Calculated properties

NaO$_{6}$ReSi in #14 | r²SCAN | unit-cell volume (Z = 8) 1054 Å³
CuScTi in #65 | PET-OMat-S (machine-learned potential) | unit-cell volume (Z = 4) 208.1 Å³ | volume per atom 17.34 Å³